Within PBEsol+DMFT at 600 K with a fixed double counting, V2MnGa in Immm is found to have a magnetic ions' share of the states at the poorer edge of the gap by DMFT, taken as 0 if there is no gap or a wide band sets it of 0.00 %.
Within PBEsol+DMFT at 600 K with a fixed double counting, La3LiRh8 in R3m is found to have a magnetic ions' share of the states at the poorer edge of the gap by DMFT, taken as 0 if there is no gap or a wide band sets it of 0.00 %.
Within PBEsol+DMFT at 600 K with a fixed double counting, Fe5Si3Zr in P63/m (double counting: fixed, bands: pbesol, kelvin: 600) is found to have a magnetic ions' share of the states at the poorer edge of the gap by DMFT, taken as 0 if there is no gap or a wide band sets it of 0.00 %.
Zr2FeRh in Fm-3m (double counting: fixed, bands: r2scan, kelvin: 600) was studied in r²SCAN+DMFT at 600 K with a fixed double counting, where its magnetic ions' share of the states at the poorer edge of the gap by DMFT, taken as 0 if there is no gap or a wide band sets it equals 0.00 %.
MgMo2O4 in Fd-3m (u: 4.1, double counting: following, bands: pbesol, kelvin: 600) was studied in PBEsol+DMFT at 600 K with U = 4.1 eV, where its magnetic ions' share of the states at the poorer edge of the gap by DMFT, taken as 0 if there is no gap or a wide band sets it equals 85 %.
Within r²SCAN+DMFT at 600 K with a fixed double counting, Fe5Mn in F-43m (double counting: fixed, bands: r2scan, kelvin: 600) is found to have a magnetic ions' share of the states at the poorer edge of the gap by DMFT, taken as 0 if there is no gap or a wide band sets it of 0.00 % and a mean lasting moment of the Mn atoms by DMFT of 3.26 μB.
CoGa4Sc in Cmcm (double counting: fixed, bands: r2scan, kelvin: 600) was studied in r²SCAN+DMFT at 600 K with a fixed double counting, where its magnetic ions' share of the states at the poorer edge of the gap by DMFT, taken as 0 if there is no gap or a wide band sets it equals 0.00 %.
YFe2GeC in Cmcm (double counting: fixed, bands: pbesol, kelvin: 600) was studied in PBEsol+DMFT at 600 K with a fixed double counting, where its magnetic ions' share of the states at the poorer edge of the gap by DMFT, taken as 0 if there is no gap or a wide band sets it equals 0.00 %.
As2FeNiPd2 in P-4m2 was studied in PBEsol+DMFT at 600 K with a fixed double counting, where its magnetic ions' share of the states at the poorer edge of the gap by DMFT, taken as 0 if there is no gap or a wide band sets it equals 0.00 %.
Ba3Nb2O7 in I4/mmm was studied in PBEsol+DMFT at 600 K, where its magnetic ions' share of the states at the poorer edge of the gap by DMFT, taken as 0 if there is no gap or a wide band sets it equals 0.00 %.
N2TiV in P4/mmm was studied in PBEsol+DMFT at 600 K with a fixed double counting, where its magnetic ions' share of the states at the poorer edge of the gap by DMFT, taken as 0 if there is no gap or a wide band sets it equals 0.00 %.
C3Ga2Ti5 in R-3m was studied in r²SCAN+DMFT at 600 K with a fixed double counting, where its magnetic ions' share of the states at the poorer edge of the gap by DMFT, taken as 0 if there is no gap or a wide band sets it equals 0.00 %.